First-principles data

formula, symmetry, theory, remark, result
W2Re3C, P-6m2, r2SCAN, -, total magnetic moment 0.00 μB/formula unit
monoclinic Gd2Pt12B5, "Cm, #8", r2SCAN, the magnetic order is undecided, total spin moment per formula unit 0.00 μB
tetragonal manganese monotelluride, "I-4m2, #119", HSE06, -, magnetic moment 0.00 μB/formula unit
orthorhombic caustic potash, "Cmc21, #36", r2SCAN+rVV10, -, total magnetic moment per formula unit 0.00 μB
hexagonal Zn6FeRhO9, "P63/mmc, #194", r2SCAN+U, -, net magnetic moment 0.00 μB per formula unit
LuGa7(BF4)8, I-42m, r2SCAN, -, total spin moment 0.00 μB/formula unit
Pb2CuNpS5, Cmc21, r2SCAN, -, net magnetic moment 2.00 μB per formula unit
trigonal La10MgTi7O30, "P3, #143", r2SCAN+rVV10, -, magnetic moment 0.00 μB per formula unit
CsClO4, P4/n, r2SCAN, -, net moment 0.00 μB/formula unit
orthorhombic Pd14PtBi, "Amm2, #38", r2SCAN, -, total spin moment 3.51 μB/formula unit
cubic BaSrAlTaO6, "F-43m, #216", r2SCAN, -, net magnetic moment 0.00 μB per formula unit
cubic Os2TiSi, "Fm-3m, #225", r2SCAN, -, magnetic moment 0.00 μB/formula unit
SrLuGaSiO6, P21/c, r2SCAN, -, net magnetic moment 0.00 μB per formula unit
4Ha-tantalum(IV) selenide, -, optB86b-vdW, -, net moment per formula unit 0.00 μB
Cu3SnS4, I-42m, PBE, -, magnetic moment 0.00 μB/formula unit
rhombohedral Sm7Ag33In8, "R3m, #160", r2SCAN, 4f moments left out, net moment per formula unit 0.00 μB
WC-type ZrSe, P-6m2, r2SCAN, -, magnetic moment 0.00 μB/formula unit
tetragonal Ca2ZrHO2, "P4/nmm, #129", r2SCAN+rVV10, -, magnetic moment per formula unit 0.00 μB
Fe6GaSi, R-3m, r2SCAN, -, magnetic moment 14.37 μB per formula unit
tetragonal CoNiHg2, "P4/mmm, #123", HSE06, another spin order may be lower, magnetic moment 1.78 μB per formula unit
(ClO2)RuF6, P2/c, r2SCAN+rVV10, -, net moment 0.00 μB/formula unit
alpha-TeVO4, -, HSEsol, -, magnetic moment 1.00 μB per formula unit
tetragonal MnAg5Al, "P4/mmm, #123", TM, -, total spin moment 0.00 μB per formula unit
NiZnGa, P42/mmc, r2SCAN, -, magnetic moment 0.00 μB/formula unit
Fe8Al, I4/mmm, PBEsol, -, magnetic moment 16.10 μB per formula unit
trigonal Rb2Au6Pb, "P-3m1, #164", r2SCAN, -, magnetic moment per formula unit 0.00 μB
rhombohedral CuSnPTe, "R3m, #160", r2SCAN+rVV10, -, net magnetic moment 0.00 μB per formula unit
cubic UCo3C, "Pm-3m, #221", r2SCAN, -, net magnetic moment 1.2 μB/formula unit
hexagonal dirubidium sulfide, "P-62m, #189", r2SCAN+rVV10, -, total spin moment 0.00 μB per formula unit
orthorhombic HfTiV2O8, "Imm2, #44", HSE06, another spin order may be lower, net magnetic moment 2.00 μB per formula unit
rhombohedral tristrontium tungstate, "R-3c, #167", r2SCAN, -, magnetic moment 0.00 μB per formula unit
monoclinic V2SnO6, "Cm, #8", r2SCAN, another spin order may be lower, net magnetic moment 2.00 μB/formula unit